Compound, Space group, Case, Method, Remark, Result
Na3LiAg4Cl8, R-3m, -, r2SCAN, -, atomic volume 21.2 Å³/atom
Ag8Sb, I4/mmm, -, r2SCAN, "metallic, and in good metals electrons carry most of the heat", "B/G 4.21; longitudinal wave velocity 3.55 km/s; transverse speed of sound 1.51 km/s; average speed of sound 1.70 km/s; θ_Debye 193 K; κ_L,min 0.53 W/m-K"
BaSr5Te6, C2/m, -, r2SCAN+SOC, -, undoped Seebeck coefficient at 900 K in the density-of-states scattering model -275 μV/K
MgGaAlSe4, I-4, at 300 K, r2SCAN+rVV10, -, "intragranular κ_lat along the a axis (grain size 100 nm) 3.6 W/m-K; single-grain lattice thermal conductivity κ_l (b axis, 100 nm grain) 3.6 W/m-K; c-axis κ_ph within one 100 nm crystallite 5.0 W/m-K"
(010)-oriented Tm2NiSn6 surface, Cmmm, "outermost layer 2 Sn, subsurface Ni and, on the other side, outermost layer Tm, subsurface Sn", r2SCAN, -, mean specific surface energy 0.88 J m-2; mean direction-averaged surface stress (tensile positive) -0.1 N/m
Ca2Pt6Si3, P31m, "Sn substituting for Si, 1 in 9", HSE06, -, D(E) averaged from about 0.4 eV below to about 0.4 eV above E_F 0.301 states/eV per atom
Ce5Th3N8, R-3m, -, r2SCAN, -, Ce-5d N(E_F) per eV per Ce atom 0.44; Ce-4f N(E_F) per eV per Ce atom 1.55; Th-6d N(E_F) per eV per Th atom 0.33; Th-5f N(E_F) per eV per Th atom 0.20; N-2p N(E_F) per eV per N atom 0.040
YNb2Co2, I4/mmm, -, r2SCAN, "metallic, and in good metals electrons carry most of the heat", "B/G 2.57; longitudinal wave velocity 5.37 km/s; transverse speed of sound 2.72 km/s; average speed of sound 3.05 km/s; θ_Debye 348 K; κ_L,min 0.88 W/m-K"
CaMo2O(PO4)2, Pnma, -, r2SCAN+U, -, bulk elastic modulus 98 GPa
Mg2NbN3, I4/m, -, r2SCAN, -, atomic volume 15.8 Å³/atom
"a-Hf-Si-Zr-O-N (cation ratio Hf:Si:Zr = 64:20:16, N/(N+O) = 0.12)", -, -, r2SCAN+rVV10, a learned potential made the glass, dens. 7.583 g/cm^3; Young modulus 130.679 GPa; mean cationic coordination number ⟨CN⟩ 5.791; bond length averaged over all bonds 2.054 angstrom; E_form -3.284 eV atom⁻¹
Sc6As3P2S, C2/m, -, r2SCAN, -, atomic volume 19.5 Å³/atom
wurtzite AlN, P63mc, Hf on Al's site next to Y on Al's site, r2SCAN, -, "binding energy (Hf_Al⁺ + Y_Al⁰ -> (Hf_Al–Y_Al)⁺, energy released on pairing) 0.01 eV; binding energy (Hf_Al⁰ + Y_Al⁰ -> (Hf_Al–Y_Al)⁰, energy released on pairing) 0.39 eV; binding energy (Hf_Al⁻ + Y_Al⁰ -> (Hf_Al–Y_Al)⁻, energy released on pairing) 0.68 eV"
SrPt4Si12, Im-3, -, r2SCAN, -, "ε_1 at 633 nm -3.2; optical dielectric constant (imaginary part, 633 nm) 10"
BaSrZrS4, I4mm, -, r2SCAN+rVV10, -, Zr–S nearest-neighbor distance 2.47 angstrom; Sr–S nearest-neighbor distance 2.94 angstrom; Ba–S nearest-neighbor distance 2.99 angstrom
ZnIn2Ga2O7, P6_3mc, -, PBEsol, -, bulk elastic modulus 177 GPa
SrCa2Ag2Sn2, R-3m, -, r2SCAN, -, main component V_zz of the EFG tensor at Sr -0.53 ×10²¹ V/m²; EFG asymmetry (Sr) 0.00; modulus of the strontium nuclear quadrupole coupling e²Qq/h 3.89 MHz; highest ν_NQR(Sr) 0.648 MHz; main component V_zz of the EFG tensor at Ca 0.71 ×10²¹ V/m²; EFG asymmetry (Ca) 0.00
LaRuBN, P4/nmm, -, r2SCAN, -, La-5d N(E_F) per eV per La atom 0.24; La-4f N(E_F) per eV per La atom 0.037; Ru-4d N(E_F) per eV per Ru atom 1.06; B-2p N(E_F) per eV per B atom 0.18; N-2p N(E_F) per eV per N atom 0.069
"a-Ge–Te–Se (27 at.% Ge, 56 at.% Te and 17 at.% Se)", -, -, r2SCAN, a learned potential made the glass, static dielectric constant ε_0 21.1
BeB2ON2, Cmc2_1, "temperature: 300, grain: 20", Boltzmann equation in the hybrid HSE06, -, "HSE06-BTE ⟨κ_l⟩ at room temperature 183.25 W/m-K; smallest principal value of the HSE06 BTE lattice thermal conductivity tensor at room temperature 138.10 W/m-K; ratio of maximum to minimum directional lattice thermal conductivity at room temperature from the Boltzmann transport equation with HSE06 1.50; HSE06 mean relative line width of the phonon modes at room temperature from the Peierls-Boltzmann equation 0.17 %; relative coherence contribution to the lattice thermal conductivity at room temperature (BTE, HSE06) 0.21 %; HSE06 mean lattice thermal conductivity κ_lat at room temperature including boundary scattering in 20 nm grains 31.2 W/m-K"
MoPd2Pt3, Cmmm, -, r2SCAN, -, 4d-projected electron count per Mo site in the occupied bands 5.0; centroid of the occupied Mo 4d PDOS (E_F = 0) -3.40 eV; 4d-projected electron count per Pd site in the occupied bands 9.2; centroid of the occupied Pd 4d PDOS (E_F = 0) -3.20 eV; 5d-projected electron count per Pt site in the occupied bands 8.9; centroid of the occupied Pt 5d PDOS (E_F = 0) -3.71 eV
C9H15N9OZn, Cc, -, r2SCAN+rVV10, -, C–H nearest-neighbor distance 1.09 angstrom; C–O nearest-neighbor distance 1.24 angstrom; NN N–N separation 1.29 angstrom; C–N nearest-neighbor distance 1.33 angstrom; Zn–N nearest-neighbor distance 1.97 angstrom
BaCoO2Br, Cmcm, -, r2SCAN+SOC, -, orbital magnetic moment of cobalt with spins along c 0.093 μB; orbital contribution to the Co magnetic moment with spins oriented along the a axis 0.091 μB
BaAg2Au4, I4/mmm, -, r2SCAN, -, theoretical band gap 0.00 eV
BeS (beryllium sulfide), P4_2/mnm, at 600 K, r2SCAN, -, lattice component of thermal conductivity (κ_l) 27 W/m-K; lattice thermal conductivity without isotope scattering 28 W/m-K; lattice thermal conductivity at a crystallite size of 100 nm 17 W/m-K; lattice thermal diffusivity α_L 11 mm²/s; isochoric volumetric heat capacity 2.52 MJ/(m³ K); heat-capacity-weighted relative anharmonic linewidth (% of phonon frequency) 1.4
Rb3Dy2TmTe6, C2/m, -, r2SCAN+rVV10, -, atomic volume 36.3 Å³/atom
Pt6Si5, P2_1/m, -, r2SCAN, -, mean Bader effective charge Q_B of Pt -1.11 e; mean Bader effective charge Q_B of Si 1.33 e
PdZn5, Cmmm, -, r2SCAN, -, R(450 nm) 66 %; R(550 nm) 70 %; R(633 nm) 72 %; R(650 nm) 72 %
MgZnIn, P6_3/mmc, -, r2SCAN, -, free-carrier plasma energy without interband screening 7.26 eV; smallest principal Drude plasma energy ħω_p 5.67 eV; lowest plasmon energy ħω_pl 11.62 eV; LSPR quality factor −ε′/ε″ (λ = 633 nm) 1.7; solar absorptance of an opaque sample 15 %; visible light transmittance of a 10 nm film 15 %
RbSrInO3, Cmcm, -, r2SCAN, -, atomic volume 18.8 Å³/atom
C9H14N2O2S2, P-1, -, r2SCAN+rVV10, -, band gap pressure coefficient -38.5 meV/GPa; theoretical change in band gap per unit volumetric strain 0.44 eV; theoretical volume deformation potential of the minimum direct band gap 0.50 eV; incompressibility K 11.3 GPa
RuNiSn4, R-3m, -, PBEsol, -, C33 156.4 GPa; C44 41.03 GPa; ν_H 0.353; polycrystalline longitudinal sound velocity 4.210 km/s; transverse acoustic velocity v_T in polycrystalline form 2.007 km/s; Debye temperature (elastic) 246.2 K